Calculated properties

[PBEsol] Li2CdGeSe2Te2 [No. 42], +2% biaxial strain in the (010) plane (remark: without LO-TO splitting): highest Γ-point phonon frequency = 358 cm⁻¹
[GAM] HfTiS2Se2 [P3m1], Te substituting for S (site 2 of 4), 1 in 12 (remark: doubtful: it includes the strain energy of another functional's geometry): substitution energy E_sub = 1.3 eV
[r2SCAN] Ni2CoAl [No. 139]: d ln μ/d ln V of the magnetic moment μ = 0.65, bulk modulus B = 191 GPa
[r2SCAN+rVV10] La4Bi3N2 [No. 12]: main component V_zz of the EFG tensor at N = -1.40 ×10²¹ V/m², N quadrupolar asymmetry parameter η_Q = 0.68, magnitude of C_Q(N) = 0.692 MHz, highest ν_NQR(N) = 0.637 MHz